First-principles data

## Hf2TlC MAX phase
OFR2 results
density of states within about 0.4 eV of the Fermi level: 0.275 states/eV per atom

## Mg2Cu3P (space group P63/mmc), arsenic dopant on a phosphorus site, 1 out of 6
HSE06 results
density of states within about 0.4 eV of the Fermi level: 0.169 states/eV per atom

## Au (space group Fm-3m)
r2SCAN-L results
density of states within about 0.4 eV of the Fermi level: 0.279 states/eV per atom

## La2Pd4AuSb3 (space group P-4m2), neutral gold self-interstitial, cell size N_atoms = 30
HSE06 results
density of states within about 0.4 eV of the Fermi level: 0.321 states/eV per atom

## Cs2Cd2AsBi (space group P4mm), aluminum dopant on a cadmium site, 1 out of 8
vdW-DF2 results
density of states within about 0.4 eV of the Fermi level: 0.135 states/eV per atom

## HfIrPtNi (space group Pmmm), Fe substituting for Pt, 1 in 8
r2SCAN results
density of states within about 0.4 eV of the Fermi level: 0.440 states/eV per atom
spin polarisation near the Fermi level: -36.18 %
net spin moment of the cell: 7.198 μB
largest spin moment on one atom: 2.826 μB

## PtV2Se6 (space group C2/m)
TM results
density of states within about 0.4 eV of the Fermi level: 0.465 states/eV per atom
spin polarisation near the Fermi level: 43.22 %
largest spin moment on one atom: 1.203 μB

## MgLu3O (space group Pm-3m)
PBEsol results
density of states within about 0.4 eV of the Fermi level: 0.657 states/eV per atom
shear modulus (Hill average): 55.67 GPa
Young's modulus (Hill average): 135.9 GPa
highest zone-centre vibration of the computed cell: 376.1 cm⁻¹
Poisson's ratio (Hill average): 0.221
longitudinal speed of sound in a polycrystal: 4.077 km/s

## Al3B5N5Sb3 (space group P3m1)
vdW-DF2 results
density of states within about 0.4 eV of the Fermi level: 0.347 states/eV per atom

## Ti2CrIr2CoGa2 (space group P-4m2)
r2SCAN+rVV10 results
density of states within about 0.4 eV of the Fermi level: 0.492 states/eV per atom
spin polarisation near the Fermi level: -13.80 %
largest spin moment on one atom: 2.580 μB

## Ba6NaCd2In3 (space group Immm)
PBEsol results
density of states within about 0.4 eV of the Fermi level: 0.809 states/eV per atom
energy of mixing from Ba2CdIn and Ba2NaIn in the Fm-3m structure: -9.210 meV/atom

## Hf2Pt2S2Te5Se (space group Cm)
BEEF-vdW results
density of states within about 0.4 eV of the Fermi level: 0.280 states/eV per atom

## SrCu3O4 (space group Pm-3n), indium dopant on a copper site, 1 out of 12
PBEsol results
density of states within about 0.4 eV of the Fermi level: 0.374 states/eV per atom

## A15 V3Si (space group Pm-3n)
r2SCAN results
density of states within about 0.4 eV of the Fermi level: 1.181 states/eV per atom

## ZrNi6Al (space group P4/mmm), zinc dopant on a nickel site (next to 4 Al and 8 Ni), 1 out of 24
HSE06 results
density of states within about 0.4 eV of the Fermi level: 0.171 states/eV per atom

## MoP (space group P3m1), hafnium dopant on a molybdenum site, 1 out of 18
v2-sregTM results
density of states within about 0.4 eV of the Fermi level: 0.430 states/eV per atom